Computed values

| Compound | Symmetry | Functional | Computed E<sub>gap</sub> [eV] |
|---|---|---|---|
| Ru2VIn | Fm-3m | r²SCAN | 0.00 |
| CeZnGe | P6<sub>3</sub>/mmc | r²SCAN | 0.00 |
| Cd<sub>4</sub>Te<sub>3</sub>S | Pmn2<sub>1</sub> | HSE06 | 1.64 |
| InAl<sub>2</sub>GaP<sub>2</sub>Sb<sub>2</sub> | P1 | MS2 | 1.45 |